Computed values

formula	symmetry	case	theory	result
AuNi₄In	Cmmm, orthorhombic	-	PET-OMat-S (machine-learned potential)	bulk modulus K 158 GPa
epsilon-NiIn	P6/mmm, hexagonal	-	r²SCAN	bulk modulus K 118 GPa
CuVO₄	Imma, orthorhombic	-	r²SCAN+rVV10	E(VB) − E(VB−1) 0.23 eV
CGe₂Si₅	Pmm2, orthorhombic	-	MACE-MPA-0 (machine-learned potential)	frequency of the lowest Γ-point optical mode (negative values denote imaginary frequencies) 86.53 cm-1
Ni₃Cu	Pm3̄m, cubic	Cu 2p core level, reference: copper, in space group 225	r²SCAN	XPS binding energy referenced to EF 932.49 eV; BE shift -0.21 eV; initial-state BE shift 0.09 eV; final-state screening contribution to the chemical shift -0.30 eV
Li₂HPO₃·H₂O	P2₁/c, monoclinic	Ca atom occupying a Li lattice site (CaLi), 4e (0.19, 0.68, 0.61), μi from equilibrium with the host's decomposition phases	r²SCAN+rVV10 with HSE06 band edges	defect formation energy E^f for a mid-gap Fermi level 1.80 eV
Ta₃W₄	I4/mmm, tetragonal	-	r²SCAN	ΔHf -0.10 eV atom⁻¹
Sr₂MgAu₄In₃	P4̄m2, tetragonal	-	r²SCAN	CIELAB lightness 86; CIELAB a* 1; b* value 3; CIELAB chroma C* 3